[HSE06] CsBaBiPoO6 (F-43m): net moment per formula unit = 0.00 μB
[r²SCAN+rVV10] Y3BBi (Cmmm): net moment per formula unit = 0.64 μB
[rev-vdW-DF2] Sr2N (R-3m): net moment per formula unit = 0.00 μB
[r2SCAN] ScZrPdN (Cmcm): net moment per formula unit = 0.00 μB
[r²SCAN+U] Cu6Ge5O14(CO4) (P-1): net moment per formula unit = 0.00 μB
[r²SCAN+rVV10] Rb2PtTe2 (Immm): net moment per formula unit = 0.00 μB
[r2SCAN] Sc8ZrN6 (R-3): net moment per formula unit = 0.00 μB
[r2SCAN] HfZrAs (Pnma): net moment per formula unit = 0.00 μB
[HSEsol] In2TiCl6 (Fm-3m): net moment per formula unit = 0.00 μB
[r²SCAN+U] FeV2O6 (C2/c): net moment per formula unit = 0.00 μB
[r²SCAN+rVV10] KBaBiO4 (I4mm): net moment per formula unit = 0.00 μB
[r2SCAN] Sc5Co2Rh (I4/mcm): net moment per formula unit = 0.00 μB
[r²SCAN+rVV10] MnVI6 (Fdd2): net moment per formula unit = 6.0 μB
[r2SCAN] BiGeBO5 (P31): net moment per formula unit = 0.00 μB
[r²SCAN+rVV10] Hg3Cl2 (I4/mmm): net moment per formula unit = 0.00 μB
[r²SCAN+U+rVV10] CuAl(SO4)2Cl·14H2O (P-1): net moment per formula unit = 1.00 μB
[r2SCAN] TiFe4Pd (F-43m): net moment per formula unit = 9.27 μB
[r²SCAN+rVV10] (HCl)(PF5)7 (Amm2): net moment per formula unit = 0.00 μB
[r²SCAN+rVV10] LaSiTe3 (R-3): net moment per formula unit = 0.00 μB
[SCAN+rVV10] BaTaIrO6 (P312) (remark: another spin order may be lower): net moment per formula unit = 2.00 μB
[rev-vdW-DF2] BiAsTe2S (R3m): net moment per formula unit = 0.00 μB
[r²SCAN+U] CsVMoBr6 (P3m1): net moment per formula unit = 0.00 μB
[r2SCAN] Mn3CoSe4 (P-43m) (remark: not the ground state): net moment per formula unit = 15.56 μB
[HSE06] Tb2CTe (P63/mmc) (remark: 4f moments left out): net moment per formula unit = 0.00 μB